Calculated properties

Crystal  Symmetry  Method  DOS at the Fermi level [per eV per atom]
hexagonal ScPd5  P-62m  r2SCAN  0.39
monoclinic Na3PaTi2Te6  C2/m  r2SCAN+rVV10  0.11
tetragonal SrYNiO4  I4mm  r2SCAN+U  0.12
rhombohedral Ta2V3Co  R-3m  r2SCAN  0.77
rhombohedral Ca2Pt3Si  R-3m  r2SCAN  0.44
tetragonal ScHfCuZn  P4mm  r2SCAN  0.84
orthorhombic Sr3Pt2Sb3  Cmcm  r2SCAN+rVV10  0.28
Ca2MgZnN  P4/mmm  r2SCAN  0.39
tetragonal PrFe2Si2  I4/mmm  r2SCAN  0.30
LaNiAuSn2  P4/nmm  r2SCAN  0.36
tetragonal Nb5Rh4Cu  P4/mmm  r2SCAN  0.85
trigonal TiNbPd  P-3m1  r2SCAN  0.85